Simulation summary

At the PET-OMAD-S (machine-learned potential) level, AlGa4As4Sb [#8] shows a cell volume V (20 atoms) of 476.9 Å³ and a volume per atom of 23.85 Å³. According to LAK, SmCsGeSe4 [#19] has a cell volume (28 atoms) of 928.2 Å³ and a volume per atom of 33.15 Å³. According to r2SCAN meta-GGA, Bi2LaO4Br [#123] has a volume of the conventional unit cell of 148.5 Å³, a number of formula units Z of 1 and a volume per atom of 18.56 Å³. At the HSE06 hybrid DFT level, PtBaSe6 [#2] shows a unit cell volume (Z = 1) of 276.6 Å³. At the DFT (PBEsol) level, Mg2Ge2P3Bi [#5] shows a unit cell volume of 388.1 Å³ and a number of atoms in the cell of 16. At the HSE06 hybrid DFT level, V3O6H [#8] shows a volume of the unit cell of 183.0 Å³, a number of atoms in the cell of 20 and a volume per atom of 9.150 Å³. At the DFT (PBE) level, Mg2Pt [#225] shows a conventional cell volume (Z = 4) of 247.4 Å³. At the DFT (PBEsol) level, Au4Tl2KRbTe4 [#12] shows a unit cell volume (24 atoms) of 724.3 Å³ and a volume per atom of 30.18 Å³. At the DFT (PBEsol) level, PbNb3 [#63] shows a unit cell volume of 303.0 Å³ and a number of atoms in the cell of 16. According to r2SCAN+D4, H3OGeCl3 [#146] has a volume of the unit cell (hexagonal axes, 24 atoms) of 494.9 Å³. At the r2SCAN meta-GGA level, W3SiN5 [#150] shows a volume of the unit cell of 583.2 Å³ and a number of atoms in the cell of 54. At the DFT (PBEsol) level, V2TaTiO8 [#10] shows a cell volume of 125.9 Å³ and a number of formula units Z of 1. At the WC level, YAgF4 [P4/mmm] shows a cell volume V of 84.59 Å³ and a number of atoms in the cell of 6. At the HSE12 level, TaYC2 [#166] shows a cell volume V (hexagonal axes, Z = 3) of 156.2 Å³. At the DFT (PBE) level, NiAs-type NiBi [P63/mmc] shows a volume of the conventional unit cell of 79.14 Å³ and a number of atoms in the cell of 4. At the WC level, Pd5Zr [#65] shows a unit cell volume of 185.0 Å³ and a number of formula units Z of 2. According to r2SCAN meta-GGA, Al2W3V3 [#155] has a volume of the conventional unit cell (hexagonal axes, Z = 3) of 347.3 Å³. According to r2SCAN meta-GGA, Sc2Zr2N3 [C2/m] has a unit-cell volume of 189.6 Å³, a number of formula units Z of 2 and a volume per atom of 13.54 Å³. At the r2SCAN meta-GGA level, PbCu2O2 [C2/c] shows a unit cell volume of 300.8 Å³ and a number of formula units Z of 4. At the DFT (PBEsol) level, InMg2PN4 [#31] shows a cell volume V (16 atoms) of 190.5 Å³. At the DFT (PBEsol) level, GaB3As3Sb [#156] shows a cell volume (Z = 1) of 133.6 Å³ and a volume per atom of 16.70 Å³. At the r2SCAN+rVV10 level, TiIn2OF4 [#62] shows a cell volume of 512.6 Å³, a number of atoms in the cell of 32 and a volume per atom of 16.02 Å³. At the r2SCAN+rVV10 level, CuLu2TlTe4 [#160] shows a cell volume (hexagonal axes, Z = 3) of 716.9 Å³ and a volume per atom of 29.87 Å³. According to DFT-LDA, Ga2Zn [#225] has a volume of the unit cell of 209.9 Å³ and a number of atoms in the cell of 12.